Computed values

1. L10 PdAu in P4/mmm: DFT (r2SCAN) Im ε_inter at ħω = 0.5 eV 30, Im ε_inter at ħω = 0.75 eV 29, Im ε_inter at ħω = 1 eV 26, Im ε_inter at ħω = 1.25 eV 22, Im ε_inter at ħω = 1.5 eV 20, Im ε_inter at ħω = 2 eV 15
2. FeCo2Ga4 in I4/mmm: DFT (r2SCAN) Im ε_inter at ħω = 3 eV 11, Im ε_inter at ħω = 5 eV 13
3. orthorhombic VMn3Ru4 in Pmmm: DFT (r2SCAN) Im ε_inter at ħω = 3 eV 25, Im ε_inter at ħω = 5 eV 10
4. tetragonal TiAgIn2 in P4/mmm: DFT (r2SCAN) Im ε_inter at ħω = 0.5 eV 50, Im ε_inter at ħω = 0.75 eV 29, Im ε_inter at ħω = 1 eV 25, Im ε_inter at ħω = 1.25 eV 25, Im ε_inter at ħω = 1.5 eV 22, Im ε_inter at ħω = 2 eV 24
5. tetragonal Ag3F2 in I4/mmm: DFT (r2SCAN) Im ε_inter at ħω = 0.5 eV 0.00, Im ε_inter at ħω = 0.75 eV 0.00, Im ε_inter at ħω = 1 eV 0.00, Im ε_inter at ħω = 1.25 eV 0.00, Im ε_inter at ħω = 1.5 eV 0.00, Im ε_inter at ħω = 2 eV 0.48
6. Zr2Pd2Al in C2/c: DFT (r2SCAN) Im ε_inter at ħω = 3 eV 12, Im ε_inter at ħω = 5 eV 8.0
7. tetragonal RuRh4Al5 in P4/mmm: DFT (r2SCAN) Im ε_inter at ħω = 3 eV 12, Im ε_inter at ħω = 5 eV 5.5
8. tetragonal SrMg2Rh2B in P4/mmm: DFT (r2SCAN) Im ε_inter at ħω = 3 eV 12, Im ε_inter at ħω = 5 eV 3.5
9. orthorhombic LaPdAl in Pbcm: DFT (r2SCAN) Im ε_inter at ħω = 3 eV 9.5, Im ε_inter at ħω = 5 eV 7.4
10. SrCaCu2 in R3m: r²SCAN+rVV10 Im ε_inter at ħω = 3 eV 4.0, Im ε_inter at ħω = 5 eV 2.4
11. BaPd2As2 in I4/mmm: DFT (r2SCAN) Im ε_inter at ħω = 0.5 eV 30, Im ε_inter at ħω = 0.75 eV 24, Im ε_inter at ħω = 1 eV 16, Im ε_inter at ħω = 1.25 eV 13, Im ε_inter at ħω = 1.5 eV 13, Im ε_inter at ħω = 2 eV 9.9
12. ScAgIn in P-62m: DFT (r2SCAN) Im ε_inter at ħω = 3 eV 18, Im ε_inter at ħω = 5 eV 6.6
13. rhombohedral AuTi5N4 in R-3m: DFT (r2SCAN) Im ε_inter at ħω = 3 eV 5.7, Im ε_inter at ħω = 5 eV 7.2
14. hexagonal RuBr3 in P63/mcm: r²SCAN+rVV10 Im ε_inter at ħω = 3 eV 3.5, Im ε_inter at ħω = 5 eV 5.6
15. Zr6C2ON3 in C2/m: DFT (r2SCAN) Im ε_inter at ħω = 3 eV 2.3, Im ε_inter at ħω = 5 eV 6.4
16. tetragonal Sr2MgAu3Ga4 in P-4m2: DFT (r2SCAN) Im ε_inter at ħω = 0.5 eV 72, Im ε_inter at ħω = 0.75 eV 35, Im ε_inter at ħω = 1 eV 25, Im ε_inter at ħω = 1.25 eV 17, Im ε_inter at ħω = 1.5 eV 13, Im ε_inter at ħω = 2 eV 17
17. orthorhombic Ca2IrPdAl4 in Amm2: DFT (r2SCAN) Im ε_inter at ħω = 0.5 eV 65, Im ε_inter at ħω = 0.75 eV 39, Im ε_inter at ħω = 1 eV 25, Im ε_inter at ħω = 1.25 eV 23, Im ε_inter at ħω = 1.5 eV 19, Im ε_inter at ħω = 2 eV 8.4
18. monoclinic Sr3Pt2Si4 in C2/m: DFT (r2SCAN) Im ε_inter at ħω = 0.5 eV 29, Im ε_inter at ħω = 0.75 eV 31, Im ε_inter at ħω = 1 eV 14, Im ε_inter at ħω = 1.25 eV 12, Im ε_inter at ħω = 1.5 eV 10, Im ε_inter at ħω = 2 eV 12
19. tetragonal BaSr2CaZn in P4/mmm: DFT (r2SCAN) Im ε_inter at ħω = 3 eV 3.3, Im ε_inter at ħω = 5 eV 2.3
20. tetragonal Ni2Pd3Au in P4/mmm: DFT (r2SCAN) Im ε_inter at ħω = 0.5 eV 85, Im ε_inter at ħω = 0.75 eV 42, Im ε_inter at ħω = 1 eV 35, Im ε_inter at ħω = 1.25 eV 27, Im ε_inter at ħω = 1.5 eV 25, Im ε_inter at ħω = 2 eV 18
21. tetragonal ScRh4ZnAl2 in P4/mmm: DFT (r2SCAN) Im ε_inter at ħω = 0.5 eV 29, Im ε_inter at ħω = 0.75 eV 26, Im ε_inter at ħω = 1 eV 28, Im ε_inter at ħω = 1.25 eV 27, Im ε_inter at ħω = 1.5 eV 23, Im ε_inter at ħω = 2 eV 18
22. tetragonal LaIn2Ge in P4/mmm: DFT (r2SCAN) Im ε_inter at ħω = 3 eV 9.0, Im ε_inter at ħω = 5 eV 6.8
23. hexagonal CaZrNi2As2 in P63/mmc: DFT (r2SCAN) Im ε_inter at ħω = 3 eV 8.9, Im ε_inter at ħω = 5 eV 9.1
24. BaPtSb in P63/mmc: r²SCAN+rVV10 Im ε_inter at ħω = 0.5 eV 1.7, Im ε_inter at ħω = 0.75 eV 4.1, Im ε_inter at ħω = 1 eV 9.4, Im ε_inter at ħω = 1.25 eV 25, Im ε_inter at ħω = 1.5 eV 17, Im ε_inter at ħω = 2 eV 6.3
25. tetragonal Pd5AgTe in P4/mmm: DFT (r2SCAN) Im ε_inter at ħω = 3 eV 10, Im ε_inter at ħω = 5 eV 4.0
26. monoclinic Ta2NbPd8 in C2/m: DFT (r2SCAN) Im ε_inter at ħω = 0.5 eV 64, Im ε_inter at ħω = 0.75 eV 45, Im ε_inter at ħω = 1 eV 35, Im ε_inter at ħω = 1.25 eV 31, Im ε_inter at ħω = 1.5 eV 31, Im ε_inter at ħω = 2 eV 27
27. Ba2MnS4 in I4/mmm: r²SCAN+rVV10 Im ε_inter at ħω = 3 eV 4.2, Im ε_inter at ħω = 5 eV 4.7
28. rhombohedral Ca3Zn8In in R3m: DFT (r2SCAN) Im ε_inter at ħω = 0.5 eV 145, Im ε_inter at ħω = 0.75 eV 91, Im ε_inter at ħω = 1 eV 59, Im ε_inter at ħω = 1.25 eV 40, Im ε_inter at ħω = 1.5 eV 36, Im ε_inter at ħω = 2 eV 23
29. cubic YCuZnIn in F-43m: DFT (r2SCAN) Im ε_inter at ħω = 0.5 eV 2.1, Im ε_inter at ħω = 0.75 eV 5.0, Im ε_inter at ħω = 1 eV 6.7, Im ε_inter at ħω = 1.25 eV 8.9, Im ε_inter at ħω = 1.5 eV 17, Im ε_inter at ħω = 2 eV 33
30. trigonal Y3Se2S in P-3m1: DFT (r2SCAN) Im ε_inter at ħω = 3 eV 1.5, Im ε_inter at ħω = 5 eV 4.9
31. tetragonal YNi2Ge3 in I4/mmm: DFT (r2SCAN) Im ε_inter at ħω = 3 eV 12, Im ε_inter at ħω = 5 eV 9.9
32. monoclinic Hf2Ga2Al in C2/m: DFT (r2SCAN) Im ε_inter at ħω = 3 eV 17, Im ε_inter at ħω = 5 eV 11